First-principles data

r²SCAN+rVV10 predicts that ordered Rb₁.₅K₀.₅CuP [Pm] has a formation energy relative to the convex hull of 3 meV per atom, a cohesive energy of 2.75 eV per atom and a theoretical density of 3.63 g/cm^3.

r²SCAN+rVV10 predicts that BaAg2Te2 [P-1] has a formation energy relative to the convex hull of 44 meV per atom, a cohesive energy of 3.59 eV per atom, a theoretical density of 6.62 g/cm^3 and a formation energy E_f calculated with spin–orbit coupling (SOC) of -0.866 eV per atom.